First-principles data

According to r2SCAN, ScHf7Zr2 (Cmmm) has an energy above hull of 73 meV/atom, a cohesive energy of 5.93 eV/atom, a states at Fermi level of 0.87 per eV per atom, an unenhanced Sommerfeld coefficient of 20.6 mJ/(mol K²), a density of 10.89 g/cm³ and a formation energy with spin-orbit coupling of 0.059 eV/atom. According to r2SCAN, Ti2UNa3S6 (C2/m) has an energy above hull of 18 meV/atom, a cohesive energy of 4.63 eV/atom, a states at Fermi level of 0.33 per eV per atom, an unenhanced Sommerfeld coefficient of 9.2 mJ/(mol K²), a density of 4.10 g/cm³ and a formation energy with spin-orbit coupling of -1.648 eV/atom. At the r2SCAN level, PdNiZr2 (Amm2) shows an energy above hull of 28 meV/atom, a cohesive energy of 5.57 eV/atom, a states at Fermi level of 0.53 per eV per atom, an unenhanced Sommerfeld coefficient of 5.00 mJ/(mol K²) and a density of 8.08 g/cm³. According to r2SCAN, LaRhZnIn3 (Pmma) has an energy above hull of 0.0 meV/atom, a cohesive energy of 3.62 eV/atom, a states at Fermi level of 0.34 per eV per atom, an unenhanced Sommerfeld coefficient of 4.80 mJ/(mol K²) and a density of 8.19 g/cm³. According to r2SCAN, Ti3Mn2Ge3 (P63/mcm) has an energy above hull of 83 meV/atom, a cohesive energy of 4.54 eV/atom, a states at Fermi level of 0.36 per eV per atom, an unenhanced Sommerfeld coefficient of 6.88 mJ/(mol K²) and a density of 6.45 g/cm³. At the r2SCAN level, Ag2Rb6O (P63mc) shows an energy above hull of 80 meV/atom, a cohesive energy of 1.74 eV/atom, a states at Fermi level of 0.40 per eV per atom, an unenhanced Sommerfeld coefficient of 8.55 mJ/(mol K²) and a density of 3.20 g/cm³. At the r2SCAN+rVV10 level, Sn2CdBeAs4 (I-42m) shows an isochoric heat capacity (50 K) of 63.2 J/(mol K), an isochoric heat capacity (100 K) of 120.0 J/(mol K), an isochoric heat capacity (200 K) of 166.4 J/(mol K), an isochoric heat capacity (298 K) of 182.4 J/(mol K), an isochoric heat capacity (600 K) of 194.4 J/(mol K) and an isochoric heat capacity (1000 K) of 197.6 J/(mol K). At the PBEsol+DMFT level, AgNiMg2 (P4/mmm) shows an electronic heat capacity coefficient γ of 4.944 mJ/(mol K²). According to r2SCAN, Fe4MgSc (F-43m) has an energy above hull of 75 meV/atom, a cohesive energy of 4.08 eV/atom, a states at Fermi level of 0.66 per eV per atom, an unenhanced Sommerfeld coefficient of 9.30 mJ/(mol K²) and a density of 5.52 g/cm³. At the r2SCAN level, AlFe8Sc3 (R3m) shows an energy above hull of 33 meV/atom, a cohesive energy of 4.57 eV/atom, a states at Fermi level of 0.56 per eV per atom, an unenhanced Sommerfeld coefficient of 15.7 mJ/(mol K²) and a density of 5.94 g/cm³. According to r2SCAN, AlY2LaO (P4/mmm) has an energy above hull of 58 meV/atom, a cohesive energy of 5.16 eV/atom, a states at Fermi level of 0.60 per eV per atom, an unenhanced Sommerfeld coefficient of 7.10 mJ/(mol K²) and a density of 5.27 g/cm³. At the r2SCAN level, YPd5In2 (I4/mmm) shows an energy above hull of 21 meV/atom, a cohesive energy of 4.39 eV/atom, a states at Fermi level of 0.28 per eV per atom, an unenhanced Sommerfeld coefficient of 5.36 mJ/(mol K²) and a density of 10.17 g/cm³. According to r2SCAN, SnGa6Cu6 (Immm) has an energy above hull of 98 meV/atom, a cohesive energy of 3.37 eV/atom, a states at Fermi level of 0.30 per eV per atom, an unenhanced Sommerfeld coefficient of 9.2 mJ/(mol K²), a density of 8.02 g/cm³ and a formation energy with spin-orbit coupling of -0.007 eV/atom. According to PBEsol+DMFT, RhSc (P4/mmm) has an electronic heat capacity coefficient γ of 1.692 mJ/(mol K²). In the lab, RhSc (CsCl type, Pm-3m) shows a Sommerfeld coefficient of 1.57 mJ/(mol K²). At the r2SCAN level, PrPS (Pnma) shows an isochoric heat capacity (50 K) of 15.9 J/(mol K), an isochoric heat capacity (100 K) of 39.9 J/(mol K), an isochoric heat capacity (200 K) of 61.2 J/(mol K), an isochoric heat capacity (298 K) of 68.1 J/(mol K), an isochoric heat capacity (600 K) of 72.9 J/(mol K) and an isochoric heat capacity (1000 K) of 74.1 J/(mol K). At the PBEsol level, Mo3Ti (Fm-3m) shows a lowest optical phonon at the zone centre (negative if imaginary) of 208.9 cm⁻¹, a mean linear thermal expansion coefficient at 300 K of 5.869 10⁻⁶/K, a mean Grüneisen parameter at 300 K of 1.639, a heat capacity at constant pressure at 300 K of 94.60 J/(mol K) and an entropy at 298.15 K of 111.36 J/(mol K).